DFT results

Task: estimate the r2SCAN+rVV10 result for PtBi2Te [R-3m].
Answer: enthalpy of formation -0.18 eV/atom

Task: estimate the DFT-PBEsol result for Rb₂MoCl₄Br₂ [#139].
Answer: enthalpy of formation -1.41 eV/atom

Q: What does AM05 give for Sn3Si [I-42d]?
A: The enthalpy of formation is 0.14 eV/atom.

Task: estimate the DFT-PBEsol result for LaRu [Pm-3m].
Answer: enthalpy of formation 0.03 eV/atom

Task: estimate the hybrid DFT (HSE06) result for K₂NaAsBr₂Cl₄ [#139].
Answer: enthalpy of formation -1.39 eV/atom

Q: What does r2SCAN+rVV10 give for Cs₃Bi₂NpSe₆ [#12]?
A: The enthalpy of formation is -1.22 eV/atom.

Q: What does DFT-PBEsol give for CdSnCl₆ [#148]?
A: The enthalpy of formation is -1.01 eV/atom.

Task: estimate the hybrid DFT (HSE06) result for LiHfRhPb [#216].
Answer: enthalpy of formation -0.65 eV/atom

Q: What does DFT-PBEsol give for Ruddlesden–Popper Sr₃Ti₂O₇ [#139]?
A: The enthalpy of formation is -3.20 eV/atom.

Q: What does DFT (r2SCAN) give for Sc₅GaN₆ [#10]?
A: The enthalpy of formation is -1.83 eV/atom.

Task: estimate the r2SCAN+rVV10 result for K₂Ce₂MgSe₆ [#12].
Answer: enthalpy of formation -1.68 eV/atom

Task: estimate the DFT (LDA) result for Hf₅ZrS₃ [#146].
Answer: enthalpy of formation -1.24 eV/atom

Task: estimate the DFT (r2SCAN) result for YbCrSb₃ [#57].
Answer: enthalpy of formation -0.49 eV/atom

Q: What does r2SCAN+rVV10 give for CrFe₃As₃ [#11]?
A: The enthalpy of formation is -0.11 eV/atom.

Q: What does DFT (r2SCAN) give for CaGaTaO5 [C2/c]?
A: The enthalpy of formation is -2.93 eV/atom.

Task: estimate the r2SCAN+D3(BJ) result for Cs₂K₂BeAs₂ [#166].
Answer: enthalpy of formation -0.55 eV/atom